[DFT (r2SCAN)] ScBe2P2 (P-3m1): r2SCAN square-wire resistivity ρ (w = 8 nm, T = 300 K) = 25.1 μΩ cm
[DFT (r2SCAN)] HfGa2 (Imma): r2SCAN square-wire resistivity ρ (w = 8 nm, T = 300 K) = 51.9 μΩ cm